DFT results

- Mg4IrRh3 in R-3m: SevenNet-l3i5 (machine-learned potential) cell volume (hexagonal axes) 366.6 Å³, number of atoms in the cell 24
- WMo2PtN in P4/mmm: r2SCAN cell volume 68.00 Å³, number of formula units Z 1
- zinc-blende GaAs in F-43m: PET-OMAD-S+D3(BJ) (machine-learned potential) cell volume (8 atoms) 176.0 Å³, volume per atom 22.00 Å³
- Mg4CdTe5 in I-4: HSEsol cell volume 664.0 Å³, number of formula units Z 2
- Sc4Ir7P6 in Im-3m: r2SCAN cell volume 504.6 Å³, number of formula units Z 2
- EuAl2Ge2O8 in P-3: PBE+U cell volume (Z = 1) 196.8 Å³
- MoCo in Pm-3m: TPSS (remark: not the ground state) cell volume 26.65 Å³, number of formula units Z 1
- LiRhAl2 in Fm-3m: r2SCAN cell volume (16 atoms) 217.1 Å³
- Sn4SSe3 in Pmmm: MACE-MPA-0 (machine-learned potential) cell volume 216.6 Å³, number of formula units Z 1
- CuCo3Te6 in P-31m: r²SCAN+rVV10 cell volume (10 atoms) 211.0 Å³
- Zr2VS2Se4 in P3m1: LDA cell volume (Z = 1) 187.1 Å³
- Ni(BF4)F in Pnma: r²SCAN+U+rVV10 cell volume (Z = 4) 338.2 Å³
- BaCaAsBr in R-3m: LAK cell volume (hexagonal axes, 24 atoms) 859.8 Å³, volume per atom 35.83 Å³
- AgSnSb2 in Cmmm: r2SCAN cell volume 209.6 Å³, number of atoms in the cell 8
- ZrAuCuNi3 in R3m: SevenNet-0 (machine-learned potential) cell volume (hexagonal axes, 18 atoms) 244.4 Å³
- Sc3TaN4 in Cmmm: PET-OMAD-S (machine-learned potential) cell volume (16 atoms) 172.5 Å³